{"compound": "spinel MgGa2O4", "space_group": "Fd-3m, No. 227", "system": "T = 300 K", "experimental value": "thermal conductivity = 16.26 W/(m K) (spinel, single crystal, 298 K)", "method": "r2SCAN meta-GGA", "lattice thermal conductivity [W/(m K)]": 22, "isotopically pure lattice thermal conductivity [W/(m K)]": 23, "lattice thermal conductivity in 100 nm grains [W/(m K)]": 9.7, "lattice thermal diffusivity [mm²/s]": 7.6, "isochoric heat capacity [MJ/(m³ K)]": 2.95, "heat capacity weighted anharmonic linewidth percent of frequency": 1.4}